{"formula": "Pm₂Sm₃PuN₆", "sg": "No. 12", "xc": "DFT-r2SCAN", "remark": "4f levels left out", "ΔE_hull [meV atom⁻¹]": 0.0, "N(EF) [per eV per atom]": 0.28, "band value of the electronic specific heat coefficient [mJ/(mol K²)]": 8.0, "D_calc [g/cm3]": 9.21, "total mag. moment w/o 4f contribution [μB per formula unit]": 4.42}
{"formula": "Ca₂Rh₁₂Si₇", "sg": "No. 147", "xc": "DFT-r2SCAN", "ΔE_hull [meV atom⁻¹]": 7, "cohesive energy [eV atom⁻¹]": 5.78, "N(EF) [per eV per atom]": 0.42, "band value of the electronic specific heat coefficient [mJ/(mol K²)]": 20.8, "D_calc [g/cm3]": 8.07}
{"formula": "Mn5Co2", "sg": "R-3m", "xc": "DFT-r2SCAN", "ΔE_hull [meV atom⁻¹]": 65, "cohesive energy [eV atom⁻¹]": 3.79, "N(EF) [per eV per atom]": 0.49, "band value of the electronic specific heat coefficient [mJ/(mol K²)]": 8.12, "D_calc [g/cm3]": 7.31}
{"formula": "Ca₃Pd₆In₂", "sg": "No. 229", "xc": "DFT-r2SCAN", "ΔE_hull [meV atom⁻¹]": 19, "cohesive energy [eV atom⁻¹]": 3.95, "N(EF) [per eV per atom]": 0.35, "band value of the electronic specific heat coefficient [mJ/(mol K²)]": 9.1, "D_calc [g/cm3]": 7.11}
{"formula": "Ni₈Pd₂Cu", "sg": "No. 2", "xc": "DFT-r2SCAN", "ΔE_hull [meV atom⁻¹]": 67, "cohesive energy [eV atom⁻¹]": 4.44, "N(EF) [per eV per atom]": 1.06, "band value of the electronic specific heat coefficient [mJ/(mol K²)]": 27.5, "D_calc [g/cm3]": 9.80}
{"formula": "H₂Te", "sg": "No. 11", "xc": "r²SCAN+rVV10", "ΔE_hull [meV atom⁻¹]": 62, "cohesive energy [eV atom⁻¹]": 2.33, "N(EF) [per eV per atom]": 0.14, "band value of the electronic specific heat coefficient [mJ/(mol K²)]": 0.96, "D_calc [g/cm3]": 3.73, "DFT+SOC formation energy [eV atom⁻¹]": 0.059}
{"formula": "Ta₅W₆Mo", "sg": "No. 71", "xc": "DFT-r2SCAN", "ΔE_hull [meV atom⁻¹]": 34, "cohesive energy [eV atom⁻¹]": 7.87, "N(EF) [per eV per atom]": 0.53, "band value of the electronic specific heat coefficient [mJ/(mol K²)]": 15.1, "D_calc [g/cm3]": 17.53, "DFT+SOC formation energy [eV atom⁻¹]": -0.097}
{"formula": "HfTi₃Mn₂", "sg": "No. 123", "xc": "DFT-r2SCAN", "ΔE_hull [meV atom⁻¹]": 71, "cohesive energy [eV atom⁻¹]": 4.50, "N(EF) [per eV per atom]": 1.25, "band value of the electronic specific heat coefficient [mJ/(mol K²)]": 17.70, "D_calc [g/cm3]": 7.31, "DFT+SOC formation energy [eV atom⁻¹]": -0.027}
{"formula": "V₁₂Co", "sg": "No. 166", "xc": "DFT-r2SCAN", "ΔE_hull [meV atom⁻¹]": 101, "cohesive energy [eV atom⁻¹]": 4.62, "N(EF) [per eV per atom]": 0.81, "band value of the electronic specific heat coefficient [mJ/(mol K²)]": 24.8, "D_calc [g/cm3]": 6.36}
{"formula": "Cu3Al", "sg": "I4/mmm", "xc": "DFT-r2SCAN", "ΔE_hull [meV atom⁻¹]": 2, "cohesive energy [eV atom⁻¹]": 4.02, "N(EF) [per eV per atom]": 0.31, "band value of the electronic specific heat coefficient [mJ/(mol K²)]": 2.88, "D_calc [g/cm3]": 7.50}
{"formula": "SrLa₃Al₈", "sg": "No. 160", "xc": "DFT-r2SCAN", "ΔE_hull [meV atom⁻¹]": 7, "cohesive energy [eV atom⁻¹]": 4.00, "N(EF) [per eV per atom]": 0.65, "band value of the electronic specific heat coefficient [mJ/(mol K²)]": 18.4, "D_calc [g/cm3]": 4.41}
{"formula": "WPdAu", "sg": "No. 129", "xc": "DFT-r2SCAN", "ΔE_hull [meV atom⁻¹]": 60, "cohesive energy [eV atom⁻¹]": 5.18, "N(EF) [per eV per atom]": 0.42, "band value of the electronic specific heat coefficient [mJ/(mol K²)]": 2.97, "D_calc [g/cm3]": 16.84, "DFT+SOC formation energy [eV atom⁻¹]": -0.011}